Compound	Theory	net magnetization [Bohr magnetons per atom]
orthorhombic heptachromium tricarbide	HSE06	0.40